DFT results

## TaI2Br3 [C2/m]
r²SCAN+rVV10 results
magnetic moment: 0.00 μB/formula unit

## La2Mn2O3Se2 [I4/mmm]
r2SCAN results
net magnetic moment: 0.00 μB per formula unit

## Y2CoMnO6 (yttrium cobalt manganese oxide) [P2_1/c]
r²SCAN+U results
magnetic moment: 6.0 μB per formula unit

## Co12Zn2P7 (cobalt zinc phosphide) [P-6]
r2SCAN results
total magnetic moment per formula unit: 2.33 μ_B

## ZnNi2TeO6 [Pnnm]
r²SCAN+U results
total magnetic moment per formula unit: 0.00 μ_B

## AuBe5-type UNi5
r2SCAN results
total spin moment: 0.11 μB/formula unit

## CuMnF4 (copper manganese fluoride) [I4/mcm]
HSE06 results
total magnetic moment: 4.00 μB/formula unit

## Bi2CoCrO6 (bismuth cobalt chromium oxide) [R3]
r2SCAN results
net magnetic moment: 3.0 μB/formula unit

## Sc3TaC3 (scandium tantalum carbide) [P2_1/m]
r²SCAN+rVV10 results
total spin moment per formula unit: 0.00 μB

## ThSiC2 [P2_1/c]
r2SCAN results
magnetic moment: 0.00 μB/formula unit

## B2 KBr
r2SCAN results
total magnetic moment: 0.00 μB per formula unit

## Co-Pt compound CoPt5 [Cmmm]
HSE06 results
net magnetic moment: 4.12 μB per formula unit